zirconium vanadium oxide ZrV<sub>4</sub>O<sub>12</sub> (space group C2) by DFT-r2SCAN -> self-trapping energy E<sub>ST</sub> for electrons 0.36 eV, separation between the self-trapped electron level and the bottom of the conduction band 1.17 eV